Computed values

compound; symmetry; method; remark; result; lab value
ZnCu₂K₃F₉; C2, no. 5; r2SCAN+U; -; "energy above hull 10 meV/atom; density 4.02 g/cm³"; -
silver pyrosilicate; C2/m, no. 12; DFT-r2SCAN; -; "energy above hull 23 meV/atom; cohesive energy 4.38 eV/atom; density 6.35 g/cm³"; Ag6Si2O7 (monoclinic, P2/c): density = 6.58 g/cm³ (single crystal)
In2TaBr8; P-1; r2SCAN+rVV10; -; "energy above hull 80 meV/atom; cohesive energy 3.24 eV/atom; density 4.90 g/cm³; formation energy with spin-orbit coupling -0.920 eV/atom"; -
UMnNa₂N₄; P2/m, no. 10; DFT-r2SCAN; -; "energy above hull 9 meV/atom; cohesive energy 4.58 eV/atom; density 6.59 g/cm³; formation energy with spin-orbit coupling -0.858 eV/atom"; -
cristobalite-type boron arsenate; -; DFT-r2SCAN; -; "energy above hull 0.0 meV/atom; cohesive energy 5.23 eV/atom; density 3.63 g/cm³"; density = 3.64 g/cm³ (tetragonal, 298 K)
Ti₂Ba₂F₁₁; P3₂21, no. 154; r2SCAN+U; -; "energy above hull 61 meV/atom; density 4.36 g/cm³"; -
LuSrIO₆; P3̄1c, no. 163; DFT-r2SCAN; -; "energy above hull 0.0 meV/atom; cohesive energy 4.79 eV/atom; density 5.95 g/cm³; formation energy with spin-orbit coupling -2.067 eV/atom"; -
Rb2CdPuSe4; P2/m; r2SCAN+rVV10; -; "energy above hull 49 meV/atom; cohesive energy 3.53 eV/atom; density 5.87 g/cm³; formation energy with spin-orbit coupling -1.351 eV/atom"; -
Sr2US4; Pbam; r2SCAN+rVV10; -; "energy above hull 13 meV/atom; cohesive energy 5.38 eV/atom; density 4.84 g/cm³; formation energy with spin-orbit coupling -2.202 eV/atom"; -
NaCs₂SbF₆; R3̄m, no. 166; DFT-r2SCAN; -; "energy above hull 86 meV/atom; cohesive energy 3.80 eV/atom; density 4.44 g/cm³; formation energy with spin-orbit coupling -2.769 eV/atom"; -
Ru₂RbCs₃O₈; P3̄m1, no. 164; DFT-r2SCAN; -; "energy above hull 3 meV/atom; cohesive energy 4.21 eV/atom; density 4.36 g/cm³"; -
CsIBr₄; C2/c, no. 15; r2SCAN+rVV10; -; "energy above hull 0.0 meV/atom; cohesive energy 2.14 eV/atom; density 4.28 g/cm³; formation energy with spin-orbit coupling -0.780 eV/atom"; -
Fe₂CaBa₃O₉; P6₃/mmc, no. 194; r2SCAN+U; -; "energy above hull 0.0 meV/atom; density 5.68 g/cm³"; -
borcarite Ca₄Mg[B₄O₆(OH)₆](CO₃)₂; -; r2SCAN+rVV10; -; "energy above hull 32 meV/atom; cohesive energy 5.67 eV/atom; density 2.82 g/cm³"; density = 2.79 g/cm³ (borcarite, calculated from cell, X-ray)
Nb₆Mg₃O₁₁; P3̄m1, no. 164; DFT-r2SCAN; -; "energy above hull 0.0 meV/atom; cohesive energy 6.43 eV/atom; density 5.66 g/cm³"; -
Co₂Li₆O₇; P1̄, no. 2; r2SCAN+U; -; "energy above hull 47 meV/atom; density 3.56 g/cm³"; -
MgNpBr6; C2/m; r2SCAN+rVV10; -; "energy above hull 20 meV/atom; cohesive energy 3.57 eV/atom; density 4.92 g/cm³; formation energy with spin-orbit coupling -1.615 eV/atom"; -
UScAcO₆; P3̄1c, no. 163; DFT-r2SCAN; -; "energy above hull 0.0 meV/atom; cohesive energy 6.97 eV/atom; density 7.06 g/cm³; formation energy with spin-orbit coupling -3.659 eV/atom"; -
Tb₃PmS₆; P2₁/m, no. 11; DFT-r2SCAN; 4f levels left out; "energy above hull 0.0 meV/atom; density 5.67 g/cm³"; -
Mn₂Pb₂Li₈O₁₁; P1, no. 1; r2SCAN+U; -; "energy above hull 88 meV/atom; density 5.33 g/cm³; formation energy with spin-orbit coupling -1.861 eV/atom"; -
LiNbI6; C2/m; r2SCAN+rVV10; -; "energy above hull 45 meV/atom; cohesive energy 2.83 eV/atom; density 4.99 g/cm³; formation energy with spin-orbit coupling -0.682 eV/atom"; -
ZrKRb₂OF₅; I4mm, no. 107; DFT-r2SCAN; -; "energy above hull 32 meV/atom; cohesive energy 4.88 eV/atom; density 3.57 g/cm³"; -
C6H4BF3O2; P21/c; r2SCAN+rVV10; -; "energy above hull 353 meV/atom; cohesive energy 5.25 eV/atom; density 1.92 g/cm³"; -
MnLa₂Tl₃S₆; C2/m, no. 12; r2SCAN+rVV10; -; "energy above hull 74 meV/atom; cohesive energy 4.47 eV/atom; density 6.03 g/cm³; formation energy with spin-orbit coupling -1.311 eV/atom"; -